DFT results

Formula	Space group	Functional	Heat of formation [eV/atom]
WNi3Zn2	P4/mmm	r²SCAN+rVV10	-0.15
NiP2PdSr	I-4m2	r2SCAN	-0.82
Al4Ba7Si9	Fmm2	r2SCAN	-0.47
AsGeNi5	P4/mmm	r2SCAN	-0.24
AgCdInSe3	I-42d	r²SCAN+rVV10	-0.57
Ba4GeI2S	P2/m	r²SCAN+rVV10	-1.68
copper selenophosphate (Cu3PSe4)	I-42m	PET-OMAD-S (machine-learned potential)	-0.15
BaLiNpO5	C2/c	r2SCAN	-2.82